First-principles data

1. YPtAuAg [F222]: HSE06 volume of the unit cell (Z = 4) 299.4 Å³
2. CaCoP [I41md]: PBE cell volume 627.1 Å³, number of formula units Z 12, volume per atom 17.42 Å³
3. 2H-BaNiO₃ [P6₃/mmc]: PBEsol unit cell volume 129.1 Å³, number of atoms in the cell 10, volume per atom 12.91 Å³
4. Ag1 Br8 Ga2 Na1 [Amm2]: LDA (remark: doubtful: the cell isn't fully relaxed) cell volume 741.3 Å³, number of atoms in the cell 24
5. Nb2 Pd1 S4 [P-1]: GFN1-xTB (tight binding) cell volume 117.1 Å³, number of formula units Z 1
6. Mo1 Rh1 [P-6m2]: PET-OMat-S (machine-learned potential) cell volume V 29.59 Å³, number of atoms in the cell 2
7. Li16 N8 O1 Sb2 [R-3]: SevenNet-l3i5 (machine-learned potential) volume of the conventional unit cell (hexagonal axes, Z = 3) 808.1 Å³
8. S4 Ta1 Tl3 [I-43m]: PBEsol cell volume V 438.9 Å³, number of atoms in the cell 16
9. Ga3 In2 O7 [R-3m]: r2SCAN unit-cell volume (hexagonal axes) 830.9 Å³, number of formula units Z 6, volume per atom 11.54 Å³
10. TiGeO4 [I-4m2]: MACE-MPA-0 (machine-learned potential) unit cell volume 136.9 Å³, number of formula units Z 2
11. O1 Sb1 Te1 [I4/mmm]: HSE06 unit-cell volume (12 atoms) 262.2 Å³
12. Cd1 Hf1 Na2 O4 [P2/m]: r2SCAN unit-cell volume 101.0 Å³, number of atoms in the cell 8, volume per atom 12.62 Å³
13. Br1 Ce1 Se1 [P4/nmm]: r2SCAN unit cell volume 161.7 Å³, number of formula units Z 2
14. Cd1 Cs2 F6 Na1 [Fm-3m]: AM05 cell volume 709.8 Å³, number of atoms in the cell 40, volume per atom 17.74 Å³
15. Ge1 Sr1 [P2₁/m]: SOGGA volume of the unit cell 110.9 Å³, number of atoms in the cell 4
16. rutile-type OsO₂: PBEsol unit cell volume (Z = 2) 63.82 Å³
17. Sn [Cmce]: r2SCAN volume of the unit cell (32 atoms) 1108 Å³
18. Ba1 Fe2 S4 [I4/m]: AM05 cell volume (14 atoms) 274.4 Å³
19. B1 N3 Zn3 [P6₃/m]: r2SCAN volume of the conventional unit cell (14 atoms) 170.2 Å³
20. Fe1 Rh2 S4 [P-1]: PET-OMat-S (machine-learned potential) volume of the unit cell 113.4 Å³, number of formula units Z 1, volume per atom 16.21 Å³
21. Ge1 Ni1 Si1 Zr2 [C2/m]: r2SCAN volume of the conventional unit cell 329.0 Å³, number of formula units Z 4
22. β1-NiZn [P4/mmm]: PET-OMat-S (machine-learned potential) volume of the conventional unit cell 24.03 Å³, number of atoms in the cell 2
23. rocksalt ZrS: r²SCAN+rVV10 conventional cell volume 141.4 Å³, number of atoms in the cell 8
24. Al2 As1 P1 [Cc]: MACE-MPA-0 (machine-learned potential) volume of the conventional unit cell 702.1 Å³, number of formula units Z 8, volume per atom 21.94 Å³
25. Ba2 In2 O5 [C2/m]: PET-OMAD-S (machine-learned potential) unit cell volume 306.9 Å³, number of formula units Z 2
26. Nb4BPSe2 [P-3m1]: PBE volume of the conventional unit cell (8 atoms) 132.3 Å³
27. Br2 S2 Ti1 [C2/m]: HSE06+D3 volume of the unit cell 491.2 Å³, number of formula units Z 4
28. LaCuGe2 [R-3m]: PBEsol cell volume (hexagonal axes) 236.2 Å³, number of formula units Z 3
29. Pt2CuIn [I4/mmm]: r²SCAN+SOC conventional cell volume (Z = 2) 123.1 Å³, volume per atom 15.38 Å³
30. Ca1 S2 Sr1 [R-3m]: PBEsol cell volume V (hexagonal axes) 293.1 Å³, number of formula units Z 3
31. Re3B [Cmcm]: rev-vdW-DF2 unit cell volume (16 atoms) 198.6 Å³
32. Ge1 Li2 Mg1 Se4 [I-4]: HSEsol volume of the conventional unit cell (Z = 2) 381.0 Å³